Computed values

Compound	Space group	Method	Result
BCN	P3m1	r²SCAN	unit cell volume 69.96 Å³; number of formula units Z 4
Sr3GaO2	Pmmn	r²SCAN	unit cell volume 1549 Å³; number of atoms in the cell 72
Na2GaPuBr6	R3	r2SCAN+rVV10	volume of the conventional unit cell (hexagonal axes) 954.3 Å³; number of formula units Z 3
VTiCN	R3m	HISS	volume of the conventional unit cell (hexagonal axes) 107.3 Å³; number of formula units Z 3
HgInGaS4	I-4	r2SCAN+rVV10	volume of the unit cell 339.4 Å³; number of atoms in the cell 14; volume per atom 24.24 Å³
SrPdGa	P-62m	HSE	cell volume V 203.2 Å³; number of formula units Z 3
LiSbO2	P3m1	DFT-LDA	unit-cell volume 56.96 Å³; number of atoms in the cell 4
MgAg2SnTe4	I-42m	r²SCAN	unit-cell volume 538.6 Å³; number of atoms in the cell 16
Ba3Zn2Bi4	C2/m	r2SCAN+rVV10	cell volume 628.0 Å³; number of atoms in the cell 18
CoGe2	Cmce	r²SCAN	unit cell volume (Z = 8) 339.0 Å³
PtNi3GeSi3	Pm	PET-OMat-S (machine-learned potential)	unit-cell volume 106.9 Å³; number of atoms in the cell 8
NaCuNb2O6	R3	AM05	volume of the conventional unit cell (hexagonal axes, 30 atoms) 341.4 Å³; volume per atom 11.38 Å³